Calculated properties

According to PET-OMat-S+D3(BJ) (machine-learned potential), HfGe2TiO8 (space group Pmm2) has a unit cell volume (12 atoms) of 134.9 Å³.
At the r2SCAN level, Hf3Zn2In (space group P4/mmm) shows a unit cell volume of 113.5 Å³ and a number of formula units Z of 1.
According to HSE06+D3, Li (space group Im-3m) has a unit cell volume (2 atoms) of 36.60 Å³.
At the r2SCAN level, ScRu2Al (space group Fm-3m) shows a unit cell volume (16 atoms) of 235.7 Å³.
According to PBEsol, Zr2ZnN (space group Cmcm) has a unit cell volume (16 atoms) of 243.4 Å³.
At the MACE-MPA-0 (machine-learned potential) level, Sn2AlTaO6 (space group P4/mmm) shows a unit cell volume of 124.4 Å³, a number of atoms in the cell of 10 and a volume per atom of 12.44 Å³.
According to PBEsol, Mn5Ge3 (space group Im-3m) has a unit cell volume (16 atoms) of 185.9 Å³.
According to r2SCAN, RbAlF4 (space group P4/mbm) has a unit cell volume of 164.3 Å³ and a number of atoms in the cell of 12.
According to r²SCAN+rVV10, FeTe (space group Cmme) has a unit cell volume (Z = 4) of 201.1 Å³.
At the PBEsol level, W2NiB2 (space group Immm) shows a unit cell volume (10 atoms) of 101.6 Å³.
According to r2SCAN, La2Ru2Ga (space group C2/c) has a unit cell volume (Z = 4) of 441.2 Å³ and a volume per atom of 22.06 Å³.
According to r2SCAN, Rb2KTlCl4 (space group P2/m) has a unit cell volume of 273.4 Å³ and a number of formula units Z of 1.
At the r²SCAN+D3(BJ) level, Bi2Se3 (space group C2/m) shows a unit cell volume of 575.3 Å³ and a number of atoms in the cell of 20.
At the PBE+D3(BJ) level, Sn2VSe3Te3 (space group P3m1) shows a unit cell volume (9 atoms) of 230.0 Å³.
According to MACE-MPA-0 (machine-learned potential), sudburyite (PdSb) (space group P63/mmc) has a unit cell volume of 84.59 Å³, a number of atoms in the cell of 4 and a volume per atom of 21.15 Å³.
At the r2SCAN level, SrLa6ThZr6N14 (space group R-3) shows a unit cell volume (hexagonal axes, Z = 3) of 1264 Å³ and a volume per atom of 15.05 Å³.
According to rev-vdW-DF2, Ge2Sc2Te5 (space group P-3m1) has a unit cell volume (Z = 1) of 256.8 Å³.
According to PBEsol, Cs2PdF6 (space group Fm-3m) has a unit cell volume of 719.1 Å³ and a number of atoms in the cell of 36.
According to PBE, NiPt (space group R-3m) has a unit cell volume (hexagonal axes) of 81.39 Å³ and a number of formula units Z of 3.
According to r2SCAN, Ti5CuGa3 (space group P6_3/mcm) has a unit cell volume of 280.4 Å³, a number of formula units Z of 2 and a volume per atom of 15.58 Å³.
According to r²SCAN+rVV10, WSn3S5Se3 (space group Pm) has a unit cell volume (12 atoms) of 283.8 Å³.
At the PBEsol level, Ba3GeSe5 (space group I4/mcm) shows a unit cell volume of 1063 Å³, a number of atoms in the cell of 36 and a volume per atom of 29.52 Å³.
According to PBEsol, MnPtBr6 (space group R-3) (remark: not the ground state) has a unit cell volume (hexagonal axes) of 602.9 Å³, a number of atoms in the cell of 24 and a volume per atom of 25.12 Å³.
According to HSE06, Ca2HgO3 (space group Immm) has a unit cell volume of 166.8 Å³, a number of atoms in the cell of 12 and a volume per atom of 13.90 Å³.